Calculated properties

According to r2SCAN, Cu6InO8Cl [Fm-3m] has a density of electronic states at εF of 0.14 per eV per atom.
According to r2SCAN, HfCr2Al4 [I4/mmm] has a density of electronic states at εF of 0.16 per eV per atom.